Computed values

Within evGW0@PBEsol, ordered Sr₀.₅Ca₀.₅O in P-3m1 (3/3 superlattice) is found to have a calculated energy band gap of 5.50 eV. Cs₂RbCaF₅ in Immm was studied in HSE06 hybrid DFT, where its calculated energy band gap equals 7.45 eV. Within r²SCAN+D3(BJ), a bismuth substitutional on molybdenum (next to 5 S and 1 Te) in ordered W₀.₅Mo₀.₅S₁.₇₅Te₀.₂₅ in Pm (substituted fraction x = 1/4) (remark: doubtful) is found to have a total spin moment per cell of 0.275 μB and a maximum spin magnetic moment on a single atom of 0.107 μB. A (010)-oriented surface of ordered In₀.₅Ga₁.₅NSb in Cm (9.5 Å thick film) was studied in HSE06 hybrid DFT, where its calculated energy band gap equals 0.99 eV. Within r²SCAN+rVV10 with HSE06 band edges, a hexagonal MoC (10-11)/tetragonal BaSe₃ (101) stack (remark: this method failed a lab check: a barrier's change between two metals on one substrate) is found to have a Schottky barrier Φn of 1.00 eV and a Schottky barrier Φp of 0.86 eV. Within r2SCAN meta-GGA, TiVIr₆ in P4/mmm is found to have a principal component of the electric field gradient at the titanium site of -0.08 ×10²¹ V/m², a titanium electric field gradient (EFG) asymmetry parameter of 0.00, an absolute value of the nuclear quadrupole coupling constant of titanium of 0.458 MHz, a maximum titanium nuclear quadrupole resonance (NQR) frequency of 0.098 MHz, a principal component of the electric field gradient at the vanadium site of 0.31 ×10²¹ V/m² and a vanadium electric field gradient (EFG) asymmetry parameter of 0.00. Within r2SCAN meta-GGA, Ba₂AgAl₇ in P-4m2 is found to have an elastic constant C11 of 94.8 GPa, an elastic constant C12 of 21.9 GPa, an elastic constant C13 of 42.7 GPa, an elastic constant C33 of 93.1 GPa, an elastic constant C44 of 36.0 GPa and an elastic constant C66 of 33.0 GPa. Cu₈Ge₂As in Immm was studied in r2SCAN meta-GGA, where its unscreened Drude plasma frequency ħω_p equals 5.91 eV, its minimum unscreened plasma energy over polarizations equals 5.19 eV, its ħω of the lowest plasmon equals 15.06 eV, its −ε1/ε2 at 633 nm equals 0.02, its total solar absorptance of an opaque surface equals 37 % and its visible light transmission (VLT) through a 10 nm film equals 36 %. La₃IrAl₃Ge₂ in P-62m was studied in r2SCAN meta-GGA, where its principal component of the electric field gradient at the lanthanum site equals -3.92 ×10²¹ V/m², its absolute value of the nuclear quadrupole coupling constant of lanthanum equals 19.5 MHz, its maximum lanthanum nuclear quadrupole resonance (NQR) frequency equals 4.17 MHz, its principal component of the electric field gradient at the aluminum site equals -3.14 ×10²¹ V/m² and its aluminum electric field gradient (EFG) asymmetry parameter equals 0.23. Within r2SCAN meta-GGA, Ca₈PdAu₂ in C2/m is found to have an imaginary dielectric function ε2 (interband only) at 0.5 eV of 58, an imaginary dielectric function ε2 (interband only) at 0.75 eV of 38, an imaginary dielectric function ε2 (interband only) at 1 eV of 21, an imaginary dielectric function ε2 (interband only) at 1.25 eV of 16, an imaginary dielectric function ε2 (interband only) at 1.5 eV of 14 and an imaginary dielectric function ε2 (interband only) at 2 eV of 8.6. Sr₂SnO₂Se₂ in C2/m was studied in SevenNet-l3i5 (machine-learned potential), where its volume per atom equals 22.3 Å³/atom. Within r2SCAN meta-GGA, a (01-12)-oriented surface of delafossite AgGaO₂ in R-3m (O termination above AgGa) is found to have an outward shift δz of outer O atoms with respect to mid-slab of -0.04 Å. Within r2SCAN meta-GGA, Pb₃GeO₅ in P2₁ is found to have a maximum e33 over all directions of 0.47 C/m², a longitudinal d_max of 9.6 pC/N, a maximum piezoelectric strain constant in shear of 9.5 pC/N, an absolute hydrostatic piezoelectric constant dh of 6.9 pC/N, a maximum longitudinal g coefficient of 84.0 mV m/N and a largest squared thickness coupling factor of 3.6 %. Within r2SCAN meta-GGA, CaNiSb in I41md is found to have a principal component of the electric field gradient at the calcium site of -0.17 ×10²¹ V/m², a calcium electric field gradient (EFG) asymmetry parameter of 0.22, an absolute value of the nuclear quadrupole coupling constant of calcium of 0.164 MHz, a maximum calcium nuclear quadrupole resonance (NQR) frequency of 0.035 MHz, a principal component of the electric field gradient at the nickel site of 1.49 ×10²¹ V/m² and a nickel electric field gradient (EFG) asymmetry parameter of 0.34. Within HSE06 hybrid DFT, an arsenic-site vacancy in SrAs₂O₆ in P-31m is found to have an E(0/2+) - E_VBM of 1.46 eV, an E_CBM - E(0/2+) of 4.13 eV, an E(1-/0) - E_VBM of 2.16 eV, an E_CBM - E(1-/0) of 3.43 eV, an E(3-/1-) - E_VBM of 3.98 eV and an E_CBM - E(3-/1-) of 1.61 eV. GdAlO₃ in R-3c was studied in r2SCAN meta-GGA, where its density ρ equals 7.49 g/cc and its cohesive energy equals 6.80 eV per atom. As measured, GdAlO3 (perovskite, Pnma) has a density of 7.44 g/cm³ (from unit-cell volume).